Computed values

Compound, Symmetry, Functional, Result
Ru2MnSn, Fm-3m, r2SCAN+SOC, orbital magnetic moment of ruthenium with spins along [1 1 −1] -0.025 Bohr magnetons; orbital magnetic moment of ruthenium with spins along [1 −1 0] -0.006 Bohr magnetons
La3MnAl3Si2, P-62m, r2SCAN+SOC, orbital magnetic moment of lanthanum with spins along the a axis -0.001 Bohr magnetons